Simulation summary

Within r²SCAN+rVV10, C17H16N2S (P-1) is found to have an electron m* at 6° relative to [01−1] of 1.6 m0 and an electron m* at 23° relative to [1−1−1] of 27 m0. Within r²SCAN+SOC, RuRh2Pt (I-4m2) is found to have an electronic DOS in a window of about ±0.2 eV centered on the Fermi energy of 1.161 states/eV per atom and an average electron speed at the Fermi level of 4.340 10⁵ m/s. Hf2MoCu (Fm-3m) was studied in DFT (r2SCAN), where its Fermi-level density of states equals 0.64 per eV per atom. SrAg4Sb4 (I4/m) was studied in DFT (r2SCAN), where its electronic DOS in a window of about ±0.2 eV centered on the Fermi energy equals 0.251 states/eV per atom. Within HSE06+SOC, Cu2HgGeSeS3 (Cm) is found to have an intrinsic thermopower at 600 K of -495 uV/K and an intrinsic thermopower at 900 K of -328 uV/K. The (101) surface of BaMg2Pt2 (I4/mmm) (ending in half a plane of Ba over Mg) was studied in DFT (r2SCAN), where its displacement of surface barium atoms away from the middle of the slab equals -0.17 Å. Within DFT (r2SCAN), CaMgAg2 (R-3m) is found to have a lightness (L*) of 92, a CIE 1976 a* coordinate of -3, a CIELAB yellow-blue coordinate b* of 6 and a chroma in the CIE L*a*b* colour space of 7. Rb2AsS3 (C2/m) was studied in DFT (r2SCAN), where its net spin moment equals 0.0 μB per atom. The magnesium self-interstitial in SrMg2S3 (P-3m1) (defect formation energy minimized over growth conditions) was studied in r²SCAN with HSE06 band edges (remark: further charges may be stable), where its ΔHf (EF = E_VBM + Eg/2) equals 0.89 eV. Within hybrid DFT (HSE06), NH4NaMnP2O7·3H2O (Cc) is found to have a computed bandgap energy of 5.3 eV. CsCmTe2 (P63/mmc) was studied in r²SCAN+rVV10, where its net magnetic moment equals 0.00 μB per formula unit. Within r²SCAN+SOC, NaCdBr3 (R-3) is found to have a magnitude of the valence-band spin splitting of 0.00 meV, a spin-splitting parameter α of the valence band of 0.00 eV Å, a spin-splitting energy ΔE (CB) of 0.00 meV and a k-linear conduction-band spin-splitting coefficient of 0.00 eV Å. Within DFT (r2SCAN), RaSi(PO4)2 (C2/m) is found to have an energy above the ground-state hull of 0.0 meV atom⁻¹, an E_coh of 5.78 eV/atom, a density of 4.75 g/cm3 and a SOC-corrected formation energy of -2.807 eV/atom. VNiAl2 (P4/mmm) was studied in DFT (r2SCAN), where its partial DOS of V 3d states at EF per eV and V atom equals 0.64, its partial DOS of Ni 3d states at EF per eV and Ni atom equals 0.36 and its partial DOS of Al 3p states at EF per eV and Al atom equals 0.19. Within DFT (r2SCAN), the (0 0 1) facet of V2Al5Ge5 (Cmcm) (terminated by Al over Ge) is found to have an electron work function of 4.7 eV. P-type carriers in BaSrMgWO6 (F-43m) was studied in HSE06+SOC, where its Seebeck coefficient (1e+18 cm⁻³ doping, 900 K) equals 847 uV/K, its Seebeck coefficient (1e+19 cm⁻³ doping, 900 K) equals 649 uV/K, its Seebeck coefficient (1e+20 cm⁻³ doping, 900 K) equals 451 uV/K and its Seebeck coefficient (1e+21 cm⁻³ doping, 900 K) equals 253 uV/K. Within DFT (r2SCAN), Pt3Sn2Ge2 (C2/m) is found to have a computed Eg^SOC of 0.00 eV. Fe2Pd3Pt (Cmmm) was studied in DFT (r2SCAN), where its site-projected magnetic moment of Fe equals 3.40 μB and its site-projected magnetic moment of Pt equals 0.36 μB. Within DFT (r2SCAN), YNiCu (P-6m2) is found to have an interband contribution to ε2 at 0.5 eV of 44, an interband contribution to ε2 at 0.75 eV of 52, an interband contribution to ε2 at 1 eV of 29, an interband contribution to ε2 at 1.25 eV of 28, an interband contribution to ε2 at 1.5 eV of 26 and an interband contribution to ε2 at 2 eV of 20. FePt6Au (P4/mmm) was studied in DFT (r2SCAN), where its mean Bader charge on iron atoms equals 1.07 e, its mean Bader charge on platinum atoms equals -0.18 e and its mean Bader charge on gold atoms equals 0.03 e. Na3SmEr2Te6 (C2/m) was studied in r²SCAN+rVV10 (remark: 4f levels left out), where its energy above the ground-state hull equals 2 meV atom⁻¹, its density equals 5.89 g/cm3 and its SOC-corrected formation energy equals -1.546 eV/atom. Zn3TeS2 (Cc) was studied in DFT (r2SCAN), where its Froehlich coupling parameter of the electron polaron equals 0.422, its polaron binding energy for electrons equals 15 meV, its polaronic electron mass equals 0.18 m0, its valence-band Fröhlich constant equals 0.860, its polaronic binding energy of a hole equals 32 meV and its average ħω_LO equals 36 meV. Ba2LaRhO6 (Fm-3m) was studied in DFT (r2SCAN), where its interband contribution to ε2 at 3 eV equals 0.49 and its interband contribution to ε2 at 5 eV equals 4.4. Within hybrid DFT (HSE06), Cd6Ni (R-3) is found to have a bulk modulus of 67 GPa.